Simulation summary

Calculations on NiMo2P3 [C2/m] with DFT-r2SCAN yield an electrons per atom (filled shells, Mo 4d) of 5.4, a band centre from the Fermi level (filled shells, Mo 4d) of -3.20 eV, an electrons per atom (filled shells, Ni 3d) of 8.8, a band centre from the Fermi level (filled shells, Ni 3d) of -2.54 eV, an electrons per atom (filled shells, P 3p) of 3.5 and a band centre from the Fermi level (filled shells, P 3p) of -4.54 eV.

Calculations on Ga3NiTi12 [Pmmm] with DFT-r2SCAN yield an electrons per atom (filled shells, Ti 3d) of 3.0, a band centre from the Fermi level (filled shells, Ti 3d) of -1.24 eV, an electrons per atom (filled shells, Ni 3d) of 8.7, a band centre from the Fermi level (filled shells, Ni 3d) of -2.16 eV, an electrons per atom (filled shells, Ga 4s) of 1.2 and a band centre from the Fermi level (filled shells, Ga 4s) of -7.00 eV.

Calculations on AgScP2O7 [C2] with DFT-r2SCAN yield an electrons per atom (filled shells, O 2p) of 5.0 and a band centre from the valence band top (filled shells, O 2p) of -4.44 eV.

Calculations on GaMgAgSe3 [Cm] with r²SCAN+rVV10 yield an electrons per atom (filled shells, Ag 4d) of 9.9, a band centre from the valence band top (filled shells, Ag 4d) of -3.36 eV, an electrons per atom (filled shells, Ga 4s) of 1.0, a band centre from the valence band top (filled shells, Ga 4s) of -7.88 eV, an electrons per atom (filled shells, Ga 4p) of 1.7 and an electrons per atom (filled shells, Se 4p) of 4.9.

With DFT-r2SCAN, we obtain for monoclinic TaBiBa2O6 an electrons per atom (filled shells, Ta 5d) of 2.4, a band centre from the valence band top (filled shells, Ta 5d) of -4.35 eV, an electrons per atom (filled shells, O 2p) of 5.1 and a band centre from the valence band top (filled shells, O 2p) of -2.93 eV.

With DFT-r2SCAN, we obtain for CaZr2F11 [Ibam] an electrons per atom (filled shells, Zr 4d) of 1.4, a band centre from the Fermi level (filled shells, Zr 4d) of -2.78 eV, an electrons per atom (filled shells, F 2p) of 5.5 and a band centre from the Fermi level (filled shells, F 2p) of -1.50 eV.

With DFT-r2SCAN, we obtain for Zn4Y8Ba5O21 [I4/m] an electrons per atom (filled shells, O 2p) of 5.1 and a band centre from the valence band top (filled shells, O 2p) of -1.86 eV.

Calculations on Bi2PtRh [Pm] with DFT-r2SCAN yield an electrons per atom (filled shells, Bi 6p) of 3.0 and a band centre from the Fermi level (filled shells, Bi 6p) of -3.74 eV.